Computed values

Calculations on Mo2Re3O2N8H5 (Cm) with r²SCAN+rVV10 yield an average volume per atom of 9.1 Å³ per atom.

Calculations on Sr2LaSi (I4/mmm) with DFT (r2SCAN) yield a magnetic moment per atom of 0.00 μB/atom.

Calculations on TiHfMoC3 (Imm2) with PET-OMAD-S (machine-learned potential) (remark: without LO-TO splitting) yield a highest Γ-point phonon frequency of 671 cm⁻¹.

With DFT (r2SCAN), we obtain for GeB3 (Imma) a one-dimensional rms displacement of Ge atoms at 0 K of 0.037 Å and a one-dimensional rms displacement of B atoms at 0 K of 0.051 Å.

With DFT (r2SCAN), we obtain for CaHfPt2 (P4/mmm) a Fermi-level DOS projected onto Ca 3d orbitals (per eV per Ca atom) of 0.38, a Fermi-level DOS projected onto Hf 5d orbitals (per eV per Hf atom) of 0.70 and a Fermi-level DOS projected onto Pt 5d orbitals (per eV per Pt atom) of 0.20.

With r²SCAN+rVV10, we obtain for CsK2Ag3Bi2 (R-3m) a root-mean-square displacement of bismuth along the c axis at 298 K of 0.119 Å and an rms thermal displacement of Bi atoms normal to the c axis at 298 K of 0.139 Å.

With r²SCAN shifted to the HSE06 gap, we obtain for ZrTiIr2Sb2 (Pm) a calculated excess of the optical onset over the energy gap of 0.62 eV, a direct absorption onset at α = 10 μm⁻¹ of 2.68 eV, an absorption coefficient at 589 nm from direct transitions of 0.021 per μm and an ideal solar conversion efficiency of a 0.5 micron thick PV cell without phonon-assisted absorption of 11.1 %.

Calculations on Ba_Mg in norsethite barium magnesium carbonate (R-3c) with DD-RSH-CAM yield a charge-state transition level (+/0) referenced to the VBM of 1.80 eV, a charge-state transition level (+/0) under the CBM of 7.27 eV, a charge-state transition level (0/−) referenced to the VBM of 7.26 eV, a charge-state transition level (0/−) under the CBM of 1.81 eV, a charge-state transition level (−/2−) referenced to the VBM of 7.38 eV and a charge-state transition level (−/2−) under the CBM of 1.68 eV.

Calculations on tin diselenide (R-3m) with HSE06 + spin-orbit coupling yield a thermopower S (undoped, a direction, 600 K) of -381 uV/K, a thermopower S (undoped, a direction, 900 K) of -282 uV/K, a thermopower S (undoped, c direction, 600 K) of -211 uV/K and a thermopower S (undoped, c direction, 900 K) of -140 uV/K.

Calculations on Al_i in InAl2P3 (Cc) with r²SCAN with HSE06 band edges (remark: further charges may be stable) yield an unpaired-spin count for q = +3 of 0.00, an unpaired-spin count for q = +2 of 1 and an unpaired-spin count for q = +1 of 0.00.

Calculations on HgNp(PO4)2 (C2/m) with r²SCAN+U yield a magnetisation μ_0M of 0.19 T.

Calculations on Au3Ga2Sn (Pmma) with DFT (r2SCAN) yield a real part of the dielectric constant at a wavelength of 633 nm of -13 and an imaginary permittivity ε″ at 633 nm of 22.

With hybrid DFT (HSE06), we obtain for Tl2HfSe3 (P2_1/m) a high-frequency dielectric constant of 8.88, a RI of 2.98, an optical anisotropy Δn of 0.113, a reflectivity below the band gap of 0.247 and an optical polarizability of 28.8 Å³ per formula unit.

Calculations on CaPt2Ga2(100) (I4/mmm) (8.2-Å-thick slab) with DFT (LDA) yield a work function Φ of 4.12 eV.

Calculations on KTl2TmCl6 (R-3) with r²SCAN+rVV10 shifted to the HSE06 gap yield a zero-frequency electronic refractive index of 1.81, a high-frequency dielectric constant of 3.27, a refractive index at 589 nm of 1.85, a zero-frequency electronic birefringence Δn(0) of 0.011, an optical birefringence at 589 nm of 0.012 and an Abbe number of 29.

With DFT (LDA), we obtain for Na2PtO2 (P-3m1) (constrained to the Na2NiO2 lattice) a DOS near E_F (about ±0.2 eV) of 0.795 states/eV per atom.

With SOGGA, we obtain for In2GaAsPSb (Cm) a min. optical phonon freq. at Γ (imag. as negative) of 43.40 cm⁻¹.

Calculations on Zr6C2N (P4_2/mnm) with DFT (r2SCAN) yield an interband imaginary permittivity ε″ at 0.5 eV of 27, an interband imaginary permittivity ε″ at 0.75 eV of 27, an interband imaginary permittivity ε″ at 1 eV of 20, an interband imaginary permittivity ε″ at 1.25 eV of 17, an interband imaginary permittivity ε″ at 1.5 eV of 15 and an interband imaginary permittivity ε″ at 2 eV of 12.

With hybrid DFT (HSE06), we obtain for AlB2-type vanadium diboride (remark: without LO-TO splitting) a highest Γ-point phonon frequency of 958 cm⁻¹.

With SevenNet-l3i5 (machine-learned potential), we obtain for Co2NiGe2 (R3m) (-1.6% uniaxial strain along [11-20]) an average volume per atom of 12.1 Å³ per atom.

Calculations on substitutional Fe on the Al or Ga site at the Al0.25Ga0.75As/GaAs(001) heterointerface (areal density 1.56 × 10¹⁴ cm⁻²) with DFT (r2SCAN) yield a site energy when replacing gallium in the interior of GaAs, with the main interface site taken as zero of 0.00 eV, a relative energy ΔE (substituting for Ga in GaAs atomic layer 7, main interface site = 0) of 0.00 eV, a site energy for Ga-site substitution in the third atomic plane of GaAs (referenced to the main interfacial site) of 0.01 eV, a relative energy E_rel at the gallium site in the 1st atomic plane of GaAs (main interface site taken as zero) of 0.00 eV, a substitutional impurity energy on the aluminum site in the second atomic plane of Al0.25Ga0.75As, referenced to the principal interface site of 0.01 eV and a substitutional impurity energy on the gallium site in the second atomic plane of Al0.25Ga0.75As, referenced to the principal interface site of 0.00 eV.

Calculations on Ti2N2S (P-3m1) with DFT (r2SCAN) yield a K/μ of 2.08, a P-wave velocity V_P of 8.34 km/s, a transverse sound velocity of 4.51 km/s, a mean sound velocity v_m of 5.04 km/s, a T_Debye of 653 K and a glass limit of κ_lat of 1.8 W m-1 K-1.

With DFT (LDA), we obtain for TiZnSb (P4/nmm) an average volume per atom of 18.1 Å³ per atom.

Calculations on holes in SrB2O4 (Pbcn) with r²SCAN + spin-orbit coupling yield a max. power factor/τ (T = 300 K) of 13 ×10¹⁰ W/(m K² s), a max. power factor/τ (T = 600 K) of 21 ×10¹⁰ W/(m K² s) and a max. power factor/τ (T = 900 K) of 22 ×10¹⁰ W/(m K² s).